First-principles data

L12 MnPd3 by DFT (r2SCAN) => L* (CIELAB colour) 82, a* -4, CIELAB yellow-blue coordinate b* 0.00, C*_ab 4
Co1 Ni5 Pt2 (space group I4/mmm, tetragonal) by DFT (r2SCAN) => L* (CIELAB colour) 87, a* 1, CIELAB yellow-blue coordinate b* 4, C*_ab 4
Ag1 Al1 Ti1 (space group Cmcm, orthorhombic) by DFT (r2SCAN) => L* (CIELAB colour) 80, a* -2, CIELAB yellow-blue coordinate b* 2, C*_ab 2
As4 Pt1 Rh3 Sr2 (space group P-4m2, tetragonal) by DFT (r2SCAN) => L* (CIELAB colour) 74, a* -1, CIELAB yellow-blue coordinate b* 9, C*_ab 9